- Y2CoCrO6 [P21/c]: r2SCAN+U and HSE06 ωLO,max 714 cm-1